Computed values

At the the study of a defect in HSE06 (in r2SCAN+rVV10's lattice) level, a Co interstitial defect in monoclinic lead titanium oxide Pb₂Ti₃O₈ (space group C2/m, #12) shows a min(ET − EV, EC − ET) for the deepest defect level in HSE06 of 0.75 eV.